compound  space group  method  shortest interatomic distance d$_{min}$ [Å]
AuAsTe  Cm  DFT (PBEsol)  2.562
ordered Sc$_{0.4}$In$_{0.2}$Ga$_{0.4}$N  C2/m  r2SCAN meta-GGA  2.073